We ran r2SCAN+rVV10 with HSE06 band edges on O on Br's site in RbTi2Br9 in P2/c (site 2f at 0.5 0.46 0.25) and found that its ZPL (e⁻ capture at q = 0) is 1.53 eV, its reorganisation energy λ for electron capture by a centre of charge 0 is 0.73 eV, its average phonon energy ⟨ħω⟩ for electron trapping at a defect of charge 0 is 23 meV, its Huang–Rhys factor (lower bound) for electron capture in the 0 charge state is 32.3, its classical activation energy for non-radiative electron capture by a centre of charge 0 is 0.22 eV and its free-to-bound emission peak (radiative electron capture, initial q = 0) is 0.80 eV.
When a Ni substitutional on Hf in hafnium dioxide in P4_2/nmc is calculated with HSE06 (remark: further charges may be stable), the ZPL (e⁻ capture at q = -1) is 4.72 eV, the reorganisation energy λ for electron capture by a centre of charge -1 is 1.17 eV, the average phonon energy ⟨ħω⟩ for electron trapping at a defect of charge -1 is 61 meV, the classical activation energy for non-radiative electron capture by a centre of charge -1 is 2.71 eV, the free-to-bound emission peak (radiative electron capture, initial q = -1) is 3.56 eV and the spectral width of the emission at T = 300 K (e⁻ capture, initial q = -1) is 0.69 eV.